DFT results

When NbCo2Zn (Fm-3m, #225) is calculated with PBEsol+DMFT, the Sommerfeld coefficient is 17.236 mJ/(mol K²). As measured, Ti5Si4 (P41212) has a density of 4.25 g/cm³ (tetragonal). When Ti5Si4 (P4_12_12, #92) is calculated with r2SCAN, the distance to the convex hull is 0.0 meV/atom, the cohesive energy Ec is 5.50 eV atom⁻¹, the N(EF) is 0.60 per eV per atom, the Sommerfeld parameter γ from the bare DOS at EF is 12.78 mJ/(mol K²) and the D_calc is 4.30 g/cm3. When Ca8BiSb5 (I-4) is calculated with r2SCAN+rVV10, the distance to the convex hull is 22 meV/atom, the cohesive energy Ec is 3.61 eV atom⁻¹, the N(EF) is 0.69 per eV per atom, the Sommerfeld parameter γ from the bare DOS at EF is 22.8 mJ/(mol K²), the D_calc is 4.47 g/cm3 and the ΔEf with SOC is -1.170 eV atom⁻¹. We ran r2SCAN on Zn7Al (I4/mmm, #139) and found that its distance to the convex hull is 36 meV/atom, its cohesive energy Ec is 1.70 eV atom⁻¹, its N(EF) is 0.29 per eV per atom, its Sommerfeld parameter γ from the bare DOS at EF is 5.36 mJ/(mol K²) and its D_calc is 6.89 g/cm3. We ran r2SCAN on Zr6PdIn2 (P-62m, #189) and found that its distance to the convex hull is 37 meV/atom, its cohesive energy Ec is 5.15 eV atom⁻¹, its N(EF) is 0.90 per eV per atom, its Sommerfeld parameter γ from the bare DOS at EF is 19.08 mJ/(mol K²) and its D_calc is 7.33 g/cm3. We ran r2SCAN on UCo2Si2 (I4/mmm, #139) and found that its cohesive energy Ec is 5.47 eV atom⁻¹, its N(EF) is 0.55 per eV per atom, its Sommerfeld parameter γ from the bare DOS at EF is 6.50 mJ/(mol K²), its D_calc is 9.26 g/cm3 and its ΔEf with SOC is -0.631 eV atom⁻¹. We ran r2SCAN on CsCl-type YZn and found that its CV,m at 50 K is 23.0 J/(mol K), its CV,m at 100 K is 39.8 J/(mol K), its CV,m at 200 K is 47.0 J/(mol K), its CV,m at 298 K is 48.6 J/(mol K), its CV,m at 600 K is 49.6 J/(mol K) and its CV,m at 1000 K is 49.8 J/(mol K). We ran r2SCAN on NiAlSi (R-3m, #166) and found that its distance to the convex hull is 60 meV/atom, its cohesive energy Ec is 4.77 eV atom⁻¹, its N(EF) is 0.29 per eV per atom, its Sommerfeld parameter γ from the bare DOS at EF is 2.04 mJ/(mol K²) and its D_calc is 4.58 g/cm3. When amorphous La53Si26Al21 oxide is calculated with r2SCAN+rVV10 (remark: a learned potential made the glass), the lattice vibrational entropy at 300 K is 2.45 k_B per atom and the zero point energy EZP is 73.7 meV/atom. When SrBiF7 (P2_1/m, #11) is calculated with r2SCAN, the CV,m at 50 K is 48.6 J/(mol K), the CV,m at 100 K is 101.7 J/(mol K), the CV,m at 200 K is 164.7 J/(mol K), the CV,m at 298 K is 191.7 J/(mol K), the CV,m at 600 K is 215.1 J/(mol K) and the CV,m at 1000 K is 221.4 J/(mol K). When Ti2Be17 (R-3m, #166) is calculated with r2SCAN, harmonic, at constant volume, the harmonic heat capacity CV at 298 K (r2SCAN) is 296 J/(mol K). When Cu2ZnO4 (Fd-3m) is calculated with r2SCAN, the CV,m at 50 K is 12.6 J/(mol K), the CV,m at 100 K is 45.5 J/(mol K), the CV,m at 200 K is 102.2 J/(mol K), the CV,m at 298 K is 133.0 J/(mol K), the CV,m at 600 K is 162.4 J/(mol K) and the CV,m at 1000 K is 170.1 J/(mol K). When ZnRu2O5 (Pmn2_1, #31) is calculated with PET-OMat, harmonic, on a structure that the potential relaxed and DFT didn't, the upper-to-lower edge frequency ratio of the lowest phonon band gap (machine-learning potential, 1 if no gap) is 1, the MLIP zero-point energy E_ZPE is 69.9 meV/atom and the vibrational entropy at 298 K from a machine-learning potential is 137.6 J/(mol K). When YPt2Au (P4/mmm, #123) is calculated with r2SCAN, the distance to the convex hull is 16 meV/atom, the cohesive energy Ec is 5.69 eV atom⁻¹, the N(EF) is 0.20 per eV per atom, the Sommerfeld parameter γ from the bare DOS at EF is 1.92 mJ/(mol K²), the D_calc is 15.75 g/cm3 and the ΔEf with SOC is -0.934 eV atom⁻¹. We ran r2SCAN on AlIr2O6 (P321) and found that its distance to the convex hull is 56 meV/atom, its cohesive energy Ec is 5.39 eV atom⁻¹, its N(EF) is 0.44 per eV per atom, its Sommerfeld parameter γ from the bare DOS at EF is 9.27 mJ/(mol K²), its D_calc is 9.49 g/cm3 and its ΔEf with SOC is -1.542 eV atom⁻¹. We ran r2SCAN on SrLa4Pd4 (I4/m) and found that its distance to the convex hull is 78 meV/atom, its cohesive energy Ec is 4.44 eV atom⁻¹, its N(EF) is 0.62 per eV per atom, its Sommerfeld parameter γ from the bare DOS at EF is 13.14 mJ/(mol K²) and its D_calc is 6.32 g/cm3. We ran r2SCAN, harmonic, at constant volume on CrBe3 (Pm-3m, #221) and found that its harmonic heat capacity CV at 298 K (r2SCAN) is 65.2 J/(mol K). When Sc4BiP3 (P63/mmc) is calculated with r2SCAN, the distance to the convex hull is 0.0 meV/atom, the cohesive energy Ec is 5.05 eV atom⁻¹, the N(EF) is 0.28 per eV per atom, the Sommerfeld parameter γ from the bare DOS at EF is 5.20 mJ/(mol K²), the D_calc is 4.86 g/cm3 and the ΔEf with SOC is -1.480 eV atom⁻¹. We ran r2SCAN+rVV10 on BaIn2Te2Se2 (Cccm, #66) and found that its phonon entropy at 50 K is 63.7 J/(mol K), its phonon entropy at 100 K is 143.5 J/(mol K), its phonon entropy at 200 K is 249.9 J/(mol K), its phonon entropy at 298 K is 316.4 J/(mol K), its phonon entropy at 600 K is 436.8 J/(mol K) and its phonon entropy at 1000 K is 525.7 J/(mol K). We ran r2SCAN on ordered Hf0.5Zr0.5Si2 (Amm2, #38) and found that its distance to the convex hull is 4 meV/atom, its cohesive energy Ec is 5.73 eV atom⁻¹, its N(EF) is 0.21 per eV per atom, its Sommerfeld parameter γ from the bare DOS at EF is 1.50 mJ/(mol K²), its D_calc is 6.42 g/cm3 and its ΔEf with SOC is -0.609 eV atom⁻¹. We ran r2SCAN on CaMgAu (I4/mmm, #139) and found that its distance to the convex hull is 37 meV/atom, its cohesive energy Ec is 3.05 eV atom⁻¹, its N(EF) is 0.49 per eV per atom, its Sommerfeld parameter γ from the bare DOS at EF is 3.45 mJ/(mol K²), its D_calc is 6.06 g/cm3 and its ΔEf with SOC is -0.662 eV atom⁻¹. When HfTi2C3 (Immm, #71) is calculated with r2SCAN, the distance to the convex hull is 49 meV/atom, the cohesive energy Ec is 7.40 eV atom⁻¹, the N(EF) is 0.13 per eV per atom, the Sommerfeld parameter γ from the bare DOS at EF is 1.86 mJ/(mol K²), the D_calc is 7.83 g/cm3 and the ΔEf with SOC is -0.968 eV atom⁻¹. We ran PBEsol+DMFT on RhNi4 (I4/mmm) (+1% biaxial strain in the (001) plane) and found that its Sommerfeld coefficient is 56.55 mJ/(mol K²). When Pd3CuAu4 (C2/m, #12) is calculated with r2SCAN, the distance to the convex hull is 18 meV/atom, the cohesive energy Ec is 3.84 eV atom⁻¹, the N(EF) is 0.31 per eV per atom, the Sommerfeld parameter γ from the bare DOS at EF is 5.76 mJ/(mol K²), the D_calc is 15.37 g/cm3 and the ΔEf with SOC is -0.114 eV atom⁻¹.